First-principles data

r²SCAN predicts that orthorhombic Pd₄AgAu [Cmmm, No. 65] (remark: metallic, and in good metals electrons carry most of the heat) has a bulk over shear modulus of 3.58, a longitudinal sound speed of 4.17 km/s, a transverse sound speed of 1.88 km/s, a mean sound speed of 2.12 km/s, a Debye temperature of 252 K and a minimum lattice thermal conductivity of 0.70 W/(m K).

HSE gives triclinic C₂₈H₃₂CdN₂O₄P₂S₄ [P-1, No. 2] a computed band gap of 2.84 eV.

HSE gives the tetragonal MgZnSe₂ (110) surface [I-42d, No. 122] (terminated by MgZnSe₂ over MgZnSe₂, from the bulk band edges) a surface ionization energy of 6.59 eV.

r2SCAN + SOC predicts that holes in orthorhombic Ba₅ZrN₄F₂ [Amm2, No. 38] (remark: The undoped crystal's own electrons and holes change the coefficient by 10 μV/K or more up to 10¹⁸ per cm³ at 900 K, and the second set's often at heavier doping and lower temperature too. Those values hang on the gap, and on giving electrons and holes the same relaxation time. r2SCAN usually makes a gap too narrow. HSE06 gives these bands a gap of 1.81 eV) has a Seebeck coefficient at 300 K (doping 1e+18 per cm³) of 593 μV/K, a Seebeck coefficient at 300 K (doping 1e+19 per cm³) of 395 μV/K, a Seebeck coefficient at 300 K (doping 1e+20 per cm³) of 203 μV/K and a Seebeck coefficient at 300 K (doping 1e+21 per cm³) of 76 μV/K.

AM05 predicts that rhombohedral PdPt₂Sb₂ [R-3m, No. 166] has a volume of 19.7 Å³ per atom.

r2SCAN+rVV10 gives amorphous ZnO/SnO₂-doped In₂O₃ (12.4 mol% ZnO and 10.6 mol% SnO₂) (remark: a learned potential made the glass) a density of 6.716 g/cm³, a Young's modulus of 105.844 GPa, a mean coordination of the cations of 5.599, a mean bond length of 2.145 Å and a formation energy of -1.759 eV/atom.

r²SCAN gives tetragonal Sc₅Si₃ [I4/mcm, No. 140] an electrons outside the atoms per formula unit of 0.17.

r²SCAN gives monoclinic MnFeGe₂ [P2₁, No. 4] a largest atomic moment of 2.97 μB, a magnetisation of 1.01 T, a size of the spin polarisation at Fermi level of 3 % and a lead of parallel spins over the best other order of 9 meV per magnetic atom.

r2SCAN on a learned potential's paths gives vacancy-mediated cadmium self-diffusion in β-CdP₂ [P4₃2₁2, No. 96] (ion charge: 2, path: the easiest) a migration barrier of 0.72 eV.

HSE predicts that triclinic NaCuHgGeSSe₃ [P1, No. 1] has a computed band gap of 1.04 eV.

r2SCAN+U predicts that triclinic Sr₃Cu₂Tc₃O₁₀ [P1, No. 1] has a density of 6.34 g/cm³ and an energy above competing phases of 49 meV/atom.

r2SCAN + SOC gives WSe2 [P-6m2] (remark: The undoped crystal's own electrons and holes change the coefficient by 10 μV/K or more up to 10¹⁸ per cm³ at 900 K, and the second set's often at heavier doping and lower temperature too. Those values hang on the gap, and on giving electrons and holes the same relaxation time. r2SCAN usually makes a gap too narrow. HSE06 gives these bands a gap of 1.42 eV) a undoped Seebeck coefficient (c, 600 K) of -386 μV/K.

r2SCAN+rVV10 shifted to the HSE06 gap gives monoclinic Rb₂Nb₂P₂S₁₁ [P2₁/m, No. 11] a computed onset above band gap of 0.66 eV, an onset of direct absorption at 10 per μm of 3.14 eV, a direct absorption at 589 nm of 0.00 per μm and an efficiency of an ideal solar cell 0.5 μm thick by direct absorption of 8.4 %.

HSE gives cubic MgHg₃S₄ [P-43m, No. 215] a computed least direct gap of 1.37 eV.

r2SCAN+rVV10 gives cubic NdCd(110) on top of tetragonal InGaSb₂(100) [zincblende (110)] a shortest distance across of 2.91 Å and an interface dipole of -0.69 eV.

DFT-LDA predicts that rhombohedral BaIr [R-3m, No. 166] has a formation energy of -0.13 eV per atom.